ZrGa3 (space group I4/mmm)
functional: GGA-PBE
unit-cell volume (8 atoms): 140.9 Å³

BaCaZrTiO6 (space group F-43m)
functional: rigid-ion Morse (force field)
unit-cell volume: 528.2 Å³
number of formula units Z: 4
volume per atom: 13.21 Å³

SrCoCuZn (space group R3m, #160)
functional: GGA-PBEsol
unit-cell volume (hexagonal axes, 12 atoms): 231.3 Å³
volume per atom: 19.28 Å³

HfTi₂N₂O (space group I4mm, #107)
functional: SevenNet-0 (machine-learned potential)
unit-cell volume: 125.0 Å³
number of atoms in the cell: 12
volume per atom: 10.42 Å³

ilmenite-type MgGeO3 (space group R-3)
functional: PET-MAD-S 1.6+D3(BJ) (machine-learned potential)
unit-cell volume (hexagonal axes, 30 atoms): 288.5 Å³

NiGeO3 (space group R-3)
functional: r2SCAN meta-GGA
unit-cell volume (hexagonal axes, 30 atoms): 287.7 Å³

InGaAlAs₃ (space group P3m1, #156)
functional: revPBE
unit-cell volume: 159.5 Å³
number of formula units Z: 1
volume per atom: 26.59 Å³

Ga3AlBAs5 (space group Cm)
functional: GGA-PBEsol
unit-cell volume (20 atoms): 412.5 Å³